Calculated properties

- tetragonal AuCu3B4Se8 [#81]: r²SCAN+rVV10 net moment 0.00 μB/formula unit
- LaAlGe3 [R-3m]: r2SCAN net moment 0.00 μB/formula unit
- monoclinic Bi2MgSnO6 (bismuth magnesium tin oxide) [#14]: r²SCAN+rVV10 net moment 0.00 μB/formula unit
- tetragonal PbMoO4 (lead molybdenum oxide) [#141]: r²SCAN0 net moment 0.00 μB/formula unit
- Ni3Cr10O18 [P-3]: r²SCAN+U net moment 0.00 μB/formula unit
- tetragonal Mn-Pd-Ni compound Mn2Pd3Ni5 [#123]: r2SCAN (remark: another spin order may be lower) net moment 12.11 μB/formula unit
- orthorhombic La4CO3 [#65]: r²SCAN+rVV10 net moment 0.00 μB/formula unit
- tetragonal Cs2CaH4 (cesium calcium hydride) [#139]: PBE net moment 0.00 μB/formula unit
- tetragonal CoAlGe (cobalt aluminum germanide) [#129]: r2SCAN (remark: other calculations of this phase find no net moment) net moment 0.59 μB/formula unit
- hexagonal La-In-Sn compound La10In3Sn3 [#189]: r2SCAN net moment 4.33 μB/formula unit
- tetragonal Fe2Al3Si (iron aluminum silicide) [#99]: r2SCAN (remark: the magnetic order is undecided) net moment 1.00 μB/formula unit
- orthorhombic Sr3Bi2Fe2O9 (strontium bismuth iron oxide) [#42]: r2SCAN net moment 0.15 μB/formula unit
- monoclinic BaTh2C6 (barium thorium carbide) [#12]: vdW-DF3-opt2 net moment 0.00 μB/formula unit
- EuBiW2O9 [Pnma]: r²SCAN+rVV10 net moment 6.00 μB/formula unit
- hexagonal CuTi4C2S [#187]: r2SCAN net moment 0.86 μB/formula unit
- cubic YSr2SbO6 [#225]: HSE06 net moment 0.00 μB/formula unit
- TiCr3N4 [Pm-3m]: PBEsol (remark: not the ground state) net moment 7.17 μB/formula unit
- Zr4Ni2O [Fd-3m]: r2SCAN (remark: the magnetic order is undecided) net moment 0.72 μB/formula unit
- rhombohedral InFeCrO4 (indium iron chromium oxide) [#160]: PBE (remark: another spin order may be lower) net moment 7.47 μB/formula unit
- orthorhombic NiPtS2 (nickel platinum sulfide) [#53]: r²SCAN+rVV10 net moment 0.00 μB/formula unit
- rhombohedral Eu-Ca compound EuCa6 [#148]: SOGGA (remark: another spin order may be lower) net moment 7.53 μB/formula unit
- tetragonal MgCu2SiTe4 [#82]: r²SCAN+rVV10 net moment 0.00 μB/formula unit
- monoclinic CrCuO2F2 [#11]: r2SCAN (remark: another spin order may be lower) net moment 2.59 μB/formula unit
- tetragonal Sm-Zn-Al compound SmZn2Al2 [#139]: HSE06 (remark: not the ground state) net moment 5.93 μB/formula unit
- EuYGe2O7 [C2]: r2SCAN net moment 6.00 μB/formula unit
- monoclinic CaLa2TiO6 (calcium lanthanum titanium oxide) [#14]: HSE06 net moment 0.00 μB/formula unit
- trigonal LiScBeP2 (lithium scandium beryllium phosphide) [#156]: r2SCAN net moment 0.00 μB/formula unit
- tetragonal Hg-Zn-Tl compound HgZn10Tl [#141]: PBEsol net moment 0.00 μB/formula unit
- Cs2IrCl2Br4 [I4/mmm]: PBEsol net moment 0.97 μB/formula unit
- orthorhombic Ca2In2O5 (calcium indium oxide) [#62]: r2SCAN net moment 0.00 μB/formula unit
- GeV4S8 [I-4m2]: r2SCAN net moment 0.00 μB/formula unit
- PbCd2S3 [P-3m1]: r2SCAN net moment 0.00 μB/formula unit